DFT results

At the hybrid DFT (HSE06) level, Ca<sub>2</sub>NiFeO<sub>6</sub> (space group C2/m) shows a calculated gap of one spin of 2.43 eV. At the hybrid DFT (HSE06) level, Ag<sub>3</sub>ZrF<sub>8</sub> (space group Pm-3m) shows a calculated gap of one spin of 5.09 eV. According to hybrid DFT (HSE06), BiCu<sub>3</sub>Mn<sub>4</sub>O<sub>12</sub> (space group Im-3) has a calculated gap of one spin of 3.32 eV. According to hybrid DFT (HSE06), TlPt(PO<sub>4</sub>)<sub>2</sub> (space group R-3) has a calculated gap of one spin of 4.16 eV.